Computed values

1. C14H9CuNO5 [P21]: r2SCAN+rVV10 elastic constant (C46) 5.2 GPa
2. Mg5S3Se2 [Cm], (001) in-plane biaxial strain of -2.4%: r2SCAN lowest optical phonon at the zone centre (negative if imaginary) 63.66 cm⁻¹, mean electronic relative permittivity 3.986, long-wavelength refractive index (mean over directions) 1.997
3. LaZnSbO [P4/nmm], substitutional F impurity at the O site (FO): r2SCAN with HSE06 band edges (remark: further charges may be stable) transition level above valence band (+1/0) 0.58 eV, transition level below conduction band (+1/0) 0.00 eV
4. V2AlC MAX phase [P63/mmc]: AM05 volume 11.7 Å³/atom
5. Sr4Ta2O9 [P-3c1]: HSE06 calculated least direct gap 5.79 eV, density 6.21 g/cm³, energy above competing phases 34 meV/atom
6. Pb2MgNpO8 [Cmmm]: r2SCAN energy above hull 35 meV/atom, cohesive energy 4.84 eV/atom, density 8.21 g/cm³, formation energy with spin-orbit coupling -1.950 eV/atom
7. beta-stannous sulfide, hole transport: r2SCAN + spin-orbit coupling (remark: The undoped crystal's own electrons and holes change the coefficient by 10 μV/K or more up to 10¹⁸ per cm³ at 600 K and up to 10¹⁹ at 900 K, and the second set's often at heavier doping and lower temperature too. Those values hang on the gap, and on giving electrons and holes the same relaxation time. r2SCAN usually makes a gap too narrow. HSE06 gives these bands a gap of 0.55 eV) Seebeck coefficient at 900 K (doping 1e+18 per cm³) 97 μV/K, Seebeck coefficient at 900 K (doping 1e+19 per cm³) 254 μV/K, Seebeck coefficient at 900 K (doping 1e+20 per cm³) 170 μV/K, Seebeck coefficient at 900 K (doping 1e+21 per cm³) 67 μV/K
8. NbPd3 (001) on top of CuInS2 (101): r2SCAN+rVV10 with HSE06 band edges (remark: this method failed a lab check: a barrier's change between two metals on one substrate) electron barrier 0.32 eV, hole barrier 0.87 eV
9. Na2Ca(SO4)2 [C2/c]: r2SCAN strongest infrared line 1077 cm-1, strongest infrared line's intensity 1450 km/mol, total infrared intensity 6370 km/mol, highest polar longitudinal frequency 1222 cm-1
10. Cs5P2I [I4/mcm]: r2SCAN+rVV10 shifted to the HSE06 gap calculated onset above band gap 0.33 eV, onset of direct absorption at 10 per μm 1.50 eV, direct absorption at 589 nm 6.4 per μm, efficiency of an ideal solar cell 0.5 μm thick by direct absorption 20.0 %
11. K3TlTe4 [Immm]: HSE06 calculated band gap 0.39 eV
12. ScZrTi2N4 [P2/m]: r2SCAN resistivity times mean free path along worst axis 9.33 ×10⁻¹⁶ Ω m²
13. CsPaCl14 [P1]: r2SCAN+rVV10 shifted to the HSE06 gap refractive index at 589 nm (at 30° from c) 1.95, refractive index at 589 nm (at 24° from b) 2.17, refractive index at 589 nm (at 44° from a) 2.50
14. Cu2GaAlS4 [I-4]: r2SCAN compliances at 0 K (S11 + S12) 9.94 1/TPa, compliances at 0 K (S13) -5.84 1/TPa, compliances at 0 K (S33) 15.3 1/TPa
15. Ba3Pt4Zn2In2 [P-3m1]: r2SCAN interband ε2 (0.5 eV) 53, interband ε2 (0.75 eV) 36, interband ε2 (1 eV) 29, interband ε2 (1.25 eV) 22, interband ε2 (1.5 eV) 20, interband ε2 (2 eV) 17
16. PdPtAuZn [F-43m]: r2SCAN states at the Fermi level per eV per atom of its element (Pd 4d) 0.24, states at the Fermi level per eV per atom of its element (Pt 5d) 0.23, states at the Fermi level per eV per atom of its element (Au 5d) 0.097, states at the Fermi level per eV per atom of its element (Zn 3d) 0.006
17. NbVP [Pnma]: r2SCAN rms displacement at 298 K (Nb, a) 0.062 Å, rms displacement at 298 K (Nb, b) 0.057 Å, rms displacement at 298 K (Nb, c) 0.059 Å, rms displacement at 298 K (V, a) 0.058 Å, rms displacement at 298 K (V, b) 0.072 Å, rms displacement at 298 K (V, c) 0.053 Å
18. C18H17NO [P-1]: r2SCAN+rVV10 electron mass (at 18° from a) 1.1 m_e, electron mass (at 18° from the normal to the ab plane) 11 m_e, electron mass (at 2° from the normal to the ac plane) 15 m_e
19. ZnSn2Br6 [C2/c]: r2SCAN+rVV10 volume 32.8 Å³/atom
20. Ho3ScO6 (21-34) [R-3]: r2SCAN+rVV10 (remark: 4f levels left out) surface ionization energy 5.01 eV
21. SrNiPdGa [R3m]: r2SCAN resistivity times mean free path along worst axis 52.7 ×10⁻¹⁶ Ω m²
22. half-Heusler ScPdSb [F-43m], hole transport: r2SCAN + spin-orbit coupling (remark: The undoped crystal's own electrons and holes change the coefficient by 10 μV/K or more up to 10¹⁸ per cm³ at 300 K, up to 10¹⁹ at 600 K and up to 10²⁰ at 900 K, and the second set's often at heavier doping and lower temperature too. Those values hang on the gap, and on giving electrons and holes the same relaxation time. HSE06 gives these bands a gap of 0.40 eV) Seebeck coefficient at 600 K (doping 1e+18 per cm³) 81 μV/K, Seebeck coefficient at 600 K (doping 1e+19 per cm³) 202 μV/K, Seebeck coefficient at 600 K (doping 1e+20 per cm³) 172 μV/K, Seebeck coefficient at 600 K (doping 1e+21 per cm³) 61 μV/K
23. Hg4BeSe5 [I-4]: r2SCAN+rVV10 states at Fermi level with spin-orbit coupling 0.008 per eV per atom
24. RbPbSbCl6 [P312], at 1 GPa: PBEsol volume 32.3 Å³/atom
25. LaCu2CmO4 [R-3m]: r2SCAN+U bulk modulus 111 GPa
26. YInS3 [R-3]: HSE06 calculated least direct gap 2.94 eV, calculated band gap with spin-orbit coupling 2.80 eV
27. dinickel boride (Ni2B) [I4/mcm]: PBEsol+DMFT largest lasting moment of a d shell in the paramagnet 0.073 μB, largest instantaneous moment of a d shell 1.040 μB
28. Ca5Ge2P6 [Pbam]: r2SCAN energy above hull 49 meV/atom, cohesive energy 3.96 eV/atom, density 3.03 g/cm³
29. SrInMoF6 [P-31c]: r2SCAN+U and HSE06 (remark: has imaginary modes) electronic permittivity 2.55, refractive index 1.60, birefringence 0.026, reflectance below the gap 0.053, electronic polarisability 13.6 Å³ per formula unit, highest polar longitudinal frequency 504 cm-1
30. Ni3Pd2AuSe8 [R3m]: r2SCAN mean Bader basin volume (Ni) 10.8 Å³, mean Bader basin volume (Pd) 19.0 Å³, mean Bader basin volume (Au) 25.2 Å³, mean Bader basin volume (Se) 22.6 Å³
31. MnS3O9 [Cc]: r2SCAN+U elastic constant (C44) 13.6 GPa, elastic constant (C55) 12.0 GPa, elastic constant (C66) 8.8 GPa, elastic constant (C15) 2.0 GPa, elastic constant (C25) 4.1 GPa, elastic constant (C35) 4.6 GPa
32. MgZnW2N4 [P-3m1]: r2SCAN mean electron effective mass 0.65 m_e